crystal	symmetry	functional	result	lab value
SrMgNiGe2	I-4m2	r2SCAN	energy above hull 89 meV/atom; cohesive energy 3.62 eV/atom; states at Fermi level 0.45 per eV per atom; unenhanced Sommerfeld coefficient 5.30 mJ/(mol K²); density 5.29 g/cm³	-
CeCr2B6	Immm	r2SCAN	energy above hull 0.0 meV/atom; cohesive energy 5.93 eV/atom; states at Fermi level 0.32 per eV per atom; unenhanced Sommerfeld coefficient 6.75 mJ/(mol K²); density 6.19 g/cm³	-
La3Ir7Ge2	R-3m	r2SCAN	energy above hull 44 meV/atom; cohesive energy 6.52 eV/atom; states at Fermi level 0.67 per eV per atom; unenhanced Sommerfeld coefficient 19.0 mJ/(mol K²); density 14.34 g/cm³; formation energy with spin-orbit coupling -0.723 eV/atom	-
PtAu2	R-3m	r2SCAN	energy above hull 19 meV/atom; cohesive energy 4.16 eV/atom; states at Fermi level 0.40 per eV per atom; unenhanced Sommerfeld coefficient 2.85 mJ/(mol K²); density 19.54 g/cm³; formation energy with spin-orbit coupling 0.014 eV/atom	-
Ba2Cu2In	Cmmm	r2SCAN	energy above hull 97 meV/atom; cohesive energy 3.02 eV/atom; states at Fermi level 0.62 per eV per atom; unenhanced Sommerfeld coefficient 7.30 mJ/(mol K²); density 5.76 g/cm³	-
Ti5Ni2	C2/c	r2SCAN	energy above hull 59 meV/atom; cohesive energy 4.86 eV/atom; states at Fermi level 0.78 per eV per atom; unenhanced Sommerfeld coefficient 12.81 mJ/(mol K²); density 5.54 g/cm³	-
BaSn3Ge	Cm	r2SCAN	energy above hull 121 meV/atom; cohesive energy 3.44 eV/atom; states at Fermi level 0.36 per eV per atom; unenhanced Sommerfeld coefficient 4.25 mJ/(mol K²); density 6.14 g/cm³; formation energy with spin-orbit coupling -0.296 eV/atom	-
Ca3Zn3Al2	Pnma	r2SCAN	energy above hull 46 meV/atom; cohesive energy 2.52 eV/atom; states at Fermi level 0.57 per eV per atom; unenhanced Sommerfeld coefficient 10.64 mJ/(mol K²); density 3.30 g/cm³	-
Na6CdO4	P4_2/nmc	r2SCAN	isochoric heat capacity (50 K) 40 J/(mol K); isochoric heat capacity (100 K) 120 J/(mol K); isochoric heat capacity (200 K) 209 J/(mol K); isochoric heat capacity (298 K) 241 J/(mol K); isochoric heat capacity (600 K) 265 J/(mol K); isochoric heat capacity (1000 K) 271 J/(mol K)	-
Zr2SnN	R-3m	r2SCAN	energy above hull 116 meV/atom; cohesive energy 6.02 eV/atom; states at Fermi level 0.45 per eV per atom; unenhanced Sommerfeld coefficient 4.20 mJ/(mol K²); density 7.49 g/cm³; formation energy with spin-orbit coupling -1.159 eV/atom	-
ScHfTi2As2	I4mm	r2SCAN	energy above hull 8 meV/atom; cohesive energy 5.30 eV/atom; states at Fermi level 0.41 per eV per atom; unenhanced Sommerfeld coefficient 5.88 mJ/(mol K²); density 7.41 g/cm³; formation energy with spin-orbit coupling -1.049 eV/atom	-
LaAgSnSe3	P2_1/m	r2SCAN+rVV10	vibrational entropy (50 K) 47.4 J/(mol K); vibrational entropy (100 K) 117.6 J/(mol K); vibrational entropy (200 K) 210.6 J/(mol K); vibrational entropy (298 K) 268.2 J/(mol K); vibrational entropy (600 K) 371.4 J/(mol K); vibrational entropy (1000 K) 447.6 J/(mol K)	-
ZrCoGa	P-62m	r2SCAN, quasi-harmonic to first order, at constant pressure, with the electrons' part, if any	heat capacity at constant pressure at 300 K by r2SCAN 72.6 J/(mol K)	-
Ca2ZnPN	P2_1/m	r2SCAN	isochoric heat capacity (50 K) 20.5 J/(mol K); isochoric heat capacity (100 K) 58.5 J/(mol K); isochoric heat capacity (200 K) 96.0 J/(mol K); isochoric heat capacity (298 K) 109.5 J/(mol K); isochoric heat capacity (600 K) 120.5 J/(mol K); isochoric heat capacity (1000 K) 123.0 J/(mol K)	-
SnPb2SiO8	Cmmm	PBEsol	lowest optical phonon at the zone centre (negative if imaginary) 58.07 cm⁻¹; mean linear thermal expansion coefficient at 300 K 4.227 10⁻⁶/K; mean Grüneisen parameter at 300 K 0.818; heat capacity at constant pressure at 300 K 228.8 J/(mol K); entropy at 298.15 K 239.3 J/(mol K)	-
Ni3Co4Ge2	P-3m1	PBEsol+DMFT	electronic heat capacity coefficient γ 104.22 mJ/(mol K²)	-
wurtzite BAs	-	r2SCAN, harmonic	ratio of the lowest phonon gap's upper edge to its lower (1 if there is no gap) by r2SCAN 1.93; zero-point energy by r2SCAN 81.7 meV per atom; vibrational entropy at 298 K by r2SCAN 30.8 J/(mol K)	BAs (F-43m): standard entropy = 31.5 J/(mol K) (298 K)
Ti2W2CN	I-4m2	PBEsol+DMFT	electronic heat capacity coefficient γ 12.510 mJ/(mol K²)	-
TaCrSi2	Pbam	r2SCAN	energy above hull 59 meV/atom; cohesive energy 5.56 eV/atom; states at Fermi level 0.55 per eV per atom; unenhanced Sommerfeld coefficient 5.16 mJ/(mol K²); density 8.82 g/cm³; formation energy with spin-orbit coupling -0.366 eV/atom	-
Mn2GeS4	Pnma	r2SCAN	isochoric heat capacity (50 K) 40.6 J/(mol K); isochoric heat capacity (100 K) 94.5 J/(mol K); isochoric heat capacity (200 K) 142.8 J/(mol K); isochoric heat capacity (298 K) 158.2 J/(mol K); isochoric heat capacity (600 K) 170.1 J/(mol K); isochoric heat capacity (1000 K) 172.9 J/(mol K)	-
Hf3NiGe3	C2/m	r2SCAN	energy above hull 17 meV/atom; cohesive energy 5.78 eV/atom; states at Fermi level 0.42 per eV per atom; unenhanced Sommerfeld coefficient 7.00 mJ/(mol K²); density 11.43 g/cm³; formation energy with spin-orbit coupling -0.723 eV/atom	-
Sr2V2O7	P-1	r2SCAN	vibrational entropy (50 K) 20 J/(mol K); vibrational entropy (100 K) 68 J/(mol K); vibrational entropy (200 K) 163 J/(mol K); vibrational entropy (298 K) 238 J/(mol K); vibrational entropy (600 K) 399 J/(mol K); vibrational entropy (1000 K) 532 J/(mol K)	-
Rb3FeS3	P21/c	r2SCAN+rVV10	vibrational entropy (50 K) 52.5 J/(mol K); vibrational entropy (100 K) 121.1 J/(mol K); vibrational entropy (200 K) 218.4 J/(mol K); vibrational entropy (298 K) 282.8 J/(mol K); vibrational entropy (600 K) 401.1 J/(mol K); vibrational entropy (1000 K) 489.3 J/(mol K)	-
Ag-doped CuSn (Ag on 1/10 Cu sites)	-	r2SCAN	volume change on forming from the elements -3.79 %; heat of formation -0.0344 eV/atom; energy above competing phases 0.0132 eV/atom	-
SrCo2SiGe	I4mm	PBEsol+DMFT	electronic heat capacity coefficient γ 5.565 mJ/(mol K²)	-
Mg2Pd3Ga	Cmmm	r2SCAN	energy above hull 6 meV/atom; cohesive energy 3.80 eV/atom; states at Fermi level 0.38 per eV per atom; unenhanced Sommerfeld coefficient 5.34 mJ/(mol K²); density 7.94 g/cm³	-
Ac4PtSe3	Cmmm	r2SCAN+rVV10	energy above hull 14 meV/atom; cohesive energy 5.62 eV/atom; states at Fermi level 0.62 per eV per atom; unenhanced Sommerfeld coefficient 11.68 mJ/(mol K²); density 8.79 g/cm³; formation energy with spin-orbit coupling -1.907 eV/atom	-
Ti5ZnBi3	P6_3/mcm	r2SCAN	cohesive energy 3.78 eV/atom; states at Fermi level 0.49 per eV per atom; unenhanced Sommerfeld coefficient 10.44 mJ/(mol K²); density 9.09 g/cm³; formation energy with spin-orbit coupling -0.213 eV/atom	-
Cu4WO5	Cm	PET-MAD, harmonic, on a structure that the potential relaxed and DFT didn't	ratio of the lowest phonon gap's upper edge to its lower (1 if there is no gap) by a learned potential 1.21; zero-point energy by a learned potential 59.6 meV per atom; vibrational entropy at 298 K by a learned potential 260 J/(mol K)	-
Tl2MnCr2Se6	C2/m	r2SCAN	energy above hull 0.0 meV/atom; cohesive energy 3.40 eV/atom; states at Fermi level 0.14 per eV per atom; unenhanced Sommerfeld coefficient 3.5 mJ/(mol K²); density 6.36 g/cm³; formation energy with spin-orbit coupling -0.692 eV/atom	-
Cd2TeS	R3m	r2SCAN+rVV10	isochoric heat capacity (50 K) 44.0 J/(mol K); isochoric heat capacity (100 K) 72.0 J/(mol K); isochoric heat capacity (200 K) 90.4 J/(mol K); isochoric heat capacity (298 K) 95.2 J/(mol K); isochoric heat capacity (600 K) 98.8 J/(mol K); isochoric heat capacity (1000 K) 99.2 J/(mol K)	-
EuAu	Pnma	r2SCAN	energy above hull 0.0 meV/atom; cohesive energy 3.67 eV/atom; states at Fermi level 0.70 per eV per atom; unenhanced Sommerfeld coefficient 3.30 mJ/(mol K²); density 10.69 g/cm³; formation energy with spin-orbit coupling -0.880 eV/atom	-